[r²SCAN+rVV10] 1L-MoSSe (S side down)/Pd (110) interface: unrelaxed work of separation = 1.683 J/m², spacing = 2.133 Å, work function of the contact = 4.811 eV
[r²SCAN+rVV10] 1L-α-In2Se3 (tetrahedral In down)/Ag (100) interface: unrelaxed work of separation = 0.553 J/m², spacing = 2.656 Å, work function of the contact = 4.301 eV, change of vacuum level on adding the sheet = 1.138 eV